Computed values

Crystal & Space group & Case & Functional & Bulk modulus B$_0$ [GPa] & expt. \\
\hline
MoWTaC$_2$ & R3m & - & PET-OMat-S (machine-learned potential) & 280 & - \\
MgPdF$_6$ & R-3 & - & PET-OMAD-S (machine-learned potential) & 33 & - \\
hcp silver & - & started as hcp & DFT (PBEsol) & 117 & Ag (Fm-3m): bulk modulus 100.7 GPa (300 K) \\
MoWCSi & P3m1 & - & PET-MAD-S 1.6 (machine-learned potential) & 260 & - \\